Computed values

crystal, symmetry, functional, remark, total magnetic moment [μB/formula unit]
ErOI, "P4/nmm, No. 129", r²SCAN+rVV10, 4f moments left out, 0.00